[DFT (PBEsol)] VCoGe2 (space group P4/nmm, tetragonal): conventional cell volume (Z = 2) = 105.8 Å³
[optB86b-vdW] ZrTe (space group Fm-3m, cubic): cell volume V (Z = 4) = 199.7 Å³
[DFT (PBEsol)] Y2CoGe3 (space group Cm): cell volume V (12 atoms) = 222.4 Å³
[rigid-ion Morse (force field)] ordered Mg0.25Zn0.75O (space group Pmm2, orthorhombic): unit cell volume = 94.15 Å³, number of atoms in the cell = 8
[r2SCAN meta-GGA] MoOs3Si4 (space group R3, rhombohedral): volume of the conventional unit cell (hexagonal axes) = 324.2 Å³, number of formula units Z = 3
[r2SCAN meta-GGA] BaNiGeN (space group P4/nmm, tetragonal): conventional cell volume = 146.7 Å³, number of formula units Z = 2
[r2SCAN meta-GGA] Sr3PdO4 (space group Pbam): cell volume = 264.5 Å³, number of formula units Z = 2
[r2SCAN+rVV10] NaMnAs (space group P4/nmm, tetragonal): unit cell volume = 121.0 Å³, number of atoms in the cell = 6
[DFT (PBE)] wurtzite CdSe: unit cell volume = 120.3 Å³, number of formula units Z = 2, volume per atom = 30.07 Å³
[r2SCAN meta-GGA] Zn12SeSTe10 (space group P1, triclinic): conventional cell volume (Z = 1) = 652.3 Å³
[r2SCAN+rVV10] CaMgAsCl (space group R-3m, rhombohedral): volume of the unit cell (hexagonal axes, 24 atoms) = 583.9 Å³
[MS2] TaAu3 (space group P-6m2): unit cell volume (4 atoms) = 68.97 Å³
[r2SCAN+U+rVV10] Na2SrMnBr8 (space group P2/m, monoclinic): unit cell volume = 353.3 Å³, number of atoms in the cell = 12
[MACE-MPA-0+D3(BJ) (machine-learned potential)] NaLaSn2O6 (space group Fm-3m, cubic): conventional cell volume (40 atoms) = 529.7 Å³
[PET-OMAD-S (machine-learned potential)] V4CuNi3 (space group Fmm2): cell volume (Z = 4) = 371.6 Å³
[PET-OMATPES (a learned potential that was trained on r2SCAN), at its own relaxed structure and not DFT's] LuIr2 (space group Fd-3m): volume of the unit cell = 416.6 Å³, number of atoms in the cell = 24
[r2SCAN meta-GGA] Sr3Y2Sb4 (space group Pnma): volume of the conventional unit cell = 1302 Å³, number of atoms in the cell = 36
[SevenNet-0 (machine-learned potential)] Zn2SnGeO6 (space group R3, rhombohedral): cell volume (hexagonal axes) = 333.8 Å³, number of formula units Z = 3
[PBEsol+D3(BJ)+SOC] ordered In0.5Al0.5P0.25As0.75 (space group Pmm2, orthorhombic): unit-cell volume = 191.5 Å³, number of atoms in the cell = 8, volume per atom = 23.94 Å³
[r2SCAN+rVV10] Rb2PbS2 (space group P2_1/c, monoclinic): unit-cell volume (20 atoms) = 690.4 Å³, volume per atom = 34.52 Å³
[DFT (PBEsol)] TiWCoRu5Al4 (space group Pmm2, orthorhombic): unit-cell volume (Z = 1) = 160.4 Å³
[r2SCAN meta-GGA] Na23Ba6B30 (space group Pmmm): conventional cell volume = 1334 Å³, number of formula units Z = 1, volume per atom = 22.61 Å³
[r2SCAN+rVV10] Hf(HPO3)2 (space group P-3m1, trigonal): volume of the unit cell (11 atoms) = 134.3 Å³
[HSE06 hybrid DFT] K2HgI4 (space group P-4m2): unit cell volume = 335.1 Å³, number of formula units Z = 1
[r2SCAN+U] Ra2SrNpO6 (space group P2_1/c, monoclinic): unit cell volume (Z = 2) = 356.4 Å³
[r2SCAN meta-GGA] Na8Fe2Bi7As2 (space group I4/mmm, tetragonal): unit-cell volume = 988.8 Å³, number of formula units Z = 2, volume per atom = 26.02 Å³
[r2SCAN+rVV10] AgInZrTe4 (space group Pm, monoclinic): volume of the conventional unit cell = 900.2 Å³, number of atoms in the cell = 28
[r2SCAN meta-GGA] Ca5TeS4 (space group R-3m): unit-cell volume (hexagonal axes) = 743.7 Å³, number of atoms in the cell = 30
[r2SCAN meta-GGA] TbFe4Si2 (space group Pnnm): volume of the unit cell = 199.6 Å³, number of atoms in the cell = 14
[DFT (PBEsol)] PbGe2O6 (space group P-31m, trigonal): unit cell volume (Z = 1) = 98.10 Å³, volume per atom = 10.90 Å³
[DFT (PBEsol)] YPt2Ag3 (space group Imm2, orthorhombic): unit-cell volume (Z = 2) = 216.1 Å³
[DFT (PBE)] MgSiP2 (space group Pna2_1, orthorhombic): conventional cell volume = 341.0 Å³, number of formula units Z = 4